Computed values

LiMg2FeO4 (space group Pmn21) / r²SCAN+U+rVV10, for one domain at 0 K / abs(d33): 30.6 pC/N